Simulation summary

At the r²SCAN level, Sr3PtZn (P2_1/m) shows an energy above the ground-state hull of 48 meV atom⁻¹, an atomisation energy per atom of 2.98 eV atom⁻¹, a density of states at the Fermi energy of 0.83 per eV per atom, an unenhanced Sommerfeld coefficient γ of 9.80 mJ/(mol K²), a density ρ of 5.08 g/cm^3 and a ΔH_f (incl. SOC) of -0.454 eV atom⁻¹.
At the r²SCAN level, K3MnH5 (I4/mcm) shows an isochoric molar heat capacity at 50 K of 54.9 J/(mol K), an isochoric molar heat capacity at 100 K of 94.5 J/(mol K), an isochoric molar heat capacity at 200 K of 134.1 J/(mol K), an isochoric molar heat capacity at 298 K of 158.4 J/(mol K), an isochoric molar heat capacity at 600 K of 194.4 J/(mol K) and an isochoric molar heat capacity at 1000 K of 210.6 J/(mol K).
According to r²SCAN, CsAu5Ga9 (P6_3/mmc) has an energy above the ground-state hull of 0.0 meV atom⁻¹, an atomisation energy per atom of 3.15 eV atom⁻¹, a density of states at the Fermi energy of 0.34 per eV per atom, an unenhanced Sommerfeld coefficient γ of 11.9 mJ/(mol K²), a density ρ of 9.28 g/cm^3 and a ΔH_f (incl. SOC) of -0.275 eV atom⁻¹.
At the PBEsol+DMFT level, Ta2WVC4 (Amm2) shows a Sommerfeld coefficient γ of 13.312 mJ/(mol K²).